Computed values

At the DFT (r2SCAN) level, neutral V_O in hafnium pyroarsenate (P2_1/c) (O-rich regime) shows a defect formation energy of 2.44 eV.
According to hybrid DFT (HSE06), neutral antisite vanadium on the Al sublattice in AlV2 (I4/mmm) (27-atom supercell, Al-rich conditions) (remark: doubtful: it includes the strain energy of another functional's geometry) has a defect formation energy of 1.28 eV.
At the MACE-MPA-0 (machine-learned potential) level, a neutral Ga vacancy in Ga3Al4P7 (R3) (28-atom cell, from the pure elements) shows a defect formation energy of 2.89 eV.
According to DFT (r2SCAN), neutral V_Be in BeFr2H4 (Pnma) (Be-rich regime) has a defect formation energy of 2.21 eV.
At the AM05 level, neutral V_Rb in RbBrCl2 (R-3m) (48-site supercell, all Δμ = 0 relative to the elemental phases) (remark: doubtful: it includes the strain energy of another functional's geometry) shows a defect formation energy of 4.54 eV.
At the hybrid DFT (HSE06) level, neutral V_Ru (14-fold site) in Al4CuRu3 (Pmmm) (32-site supercell, all Δμ = 0 relative to the elemental phases) (remark: doubtful: it includes the strain energy of another functional's geometry) shows a defect formation energy of 2.52 eV.
At the r²SCAN+U level, neutral V_O in TiNiTeO6 (P-31c) (O-rich regime) shows a defect formation energy of 2.90 eV.
According to DFT (PBEsol), neutral Sc_Al (site 2 of 2) in Al2ScYN4 (P2/m) (32-site supercell, all Δμ = 0 relative to the elemental phases) has a defect formation energy of -0.98 eV.
According to MACE-MPA-0 (machine-learned potential), a neutral Co vacancy (site 2 of 7) in Co7Ge2Si2 (P3m1) (33-atom cell, from the pure elements) has a defect formation energy of 0.65 eV.
At the DFT (r2SCAN) level, a neutral Si vacancy in Ag2ZnSiS4 (Pc) (Si-rich) shows a defect formation energy of 4.93 eV.
At the DFT (PBEsol) level, neutral V_Ta (11-fold site) in AlTa5Si2 (I4/mcm) (32-site supercell, all Δμ = 0 relative to the elemental phases) shows a defect formation energy of 3.94 eV.
According to rVV10, neutral S_Cl in AlSCl (P2_1/m) (48-site supercell, all Δμ = 0 relative to the elemental phases) has a defect formation energy of 2.65 eV.
According to DFT (r2SCAN), neutral V_Tb in Ag2TbSi2 (I4/mmm) (25-site supercell, all Δμ = 0 relative to the elemental phases) has a defect formation energy of 4.11 eV.
At the SevenNet-l3i5 (machine-learned potential) level, a neutral H interstitial in Ag2CuSnTe4 (I-42m) (32-atom cell, from the pure elements) shows a defect formation energy of 0.42 eV.
At the DFT (PBEsol) level, neutral Mo_W (site 2 of 3) in Mo6W5Ta (Immm) (24-site supercell, all Δμ = 0 relative to the elemental phases) shows a defect formation energy of 0.02 eV.
According to r²SCAN+rVV10, neutral Co_Cr in CoCrV2 (P4/mmm) (32-site supercell, all Δμ = 0 relative to the elemental phases) (remark: doubtful) has a defect formation energy of -0.33 eV.
At the DFT (r2SCAN) level, neutral Al_i in AlInLa (P31m) (27-site supercell, all Δμ = 0 relative to the elemental phases) (remark: doubtful: a reported test of magnetic order or of stability may not show what is said of it) shows a defect formation energy of -0.93 eV.
According to DFT (r2SCAN), neutral V_Si in benitoite-type barium zirconium silicate (Si-rich regime) has a defect formation energy of 13.27 eV.
According to SevenNet-0 (machine-learned potential), a neutral H interstitial in Ti2Hf3C3N2 (R3m) (40-atom cell, from the pure elements) has a defect formation energy of 1.55 eV.
According to PET-OMAD-S (machine-learned potential), neutral H_i in Pd3YSe4 (Pm-3n) (32-site supercell, all Δμ = 0 relative to the elemental phases) has a defect formation energy of 1.30 eV.
At the DFT (PBEsol) level, neutral Cd_Mg (6-fold site) in Sn2CdMg3O8 (Imm2) (28-site supercell, all Δμ = 0 relative to the elemental phases) shows a defect formation energy of 3.80 eV.
At the DFT (r2SCAN) level, a neutral Sr vacancy in Sr23SiO24 (Cm) (Sr-rich) shows a defect formation energy of 0.55 eV.
At the r²SCAN+rVV10 level, neutral V_As in Cd2GeSiAs4 (I-4) (As-rich regime) shows a defect formation energy of 2.39 eV.
At the DFT (r2SCAN) level, neutral As_Ni (10-fold site) in Ni5TiAs (P4/mmm) (28-site supercell, all Δμ = 0 relative to the elemental phases) shows a defect formation energy of 1.53 eV.